DFT results

r²SCAN + SOC gives electrons in K2Zn(H2P2O7)2·2H2O [P-1] a max. power factor/τ (T = 300 K) of 3.0 ×10¹⁰ W/(m K² s), a max. power factor/τ (T = 600 K) of 8.4 ×10¹⁰ W/(m K² s) and a max. power factor/τ (T = 900 K) of 15 ×10¹⁰ W/(m K² s).

r²SCAN + SOC gives electron transport in matlockite-type strontium fluorobromide a (PF/τ)_max (300 K, abs(S) ≥ 100 μV/K) of 3.4 ×10¹⁰ W/(m K² s) and a (PF/τ)_max (600 K, abs(S) ≥ 100 μV/K) of 13 ×10¹⁰ W/(m K² s).